DFT results

We ran r2SCAN+D3(BJ) on orthorhombic GeAsSe in No. 52 (+2.25% biaxial strain in the (001) plane) (remark: doubtful) and found that its harmonic mean of the directional hole effective masses is 0.638 m_e.

We ran r2SCAN meta-GGA on monoclinic In4AsP3 in No. 8 and found that its harmonic mean of the directional hole effective masses is 0.163 m_e.

When triclinic C28H24N2O4Te4 in No. 2 is calculated with r2SCAN+D3(BJ) (remark: doubtful), the harmonic mean of the directional hole effective masses is 2.074 m_e.

We ran r2SCAN+D3(BJ) on C14H8Hg2I4S6 in P-1 (+0.75% biaxial strain in the (001) plane) (remark: doubtful) and found that its harmonic mean of the directional hole effective masses is 2.073 m_e.